Calculated properties

Crystal & Symmetry & Functional & Result \\
\hline
hexagonal PbTe & P6$_{3}$/mmc, #194 & MACE-MPA-0 (machine-learned potential) & unit cell volume 143.1 Å³; number of atoms in the cell 4 \\
tetragonal ZnAu$_{2}$Cl$_{4}$ & I-42m, #121 & DFT-PBEsol & unit cell volume (14 atoms) 367.4 Å³; volume per atom 26.24 Å³ \\